A neutral oxygen vacancy (on the site with bonds of Ga 1.83, Ga 1.94, Ga 1.94 Å) in β-Ga2O3 (q = 0) was studied in RPA+ on r2SCAN's orbitals (remark: this method missed its lab check), where its ΔE_f referenced to half a gas-phase O2 molecule equals 5.12 eV.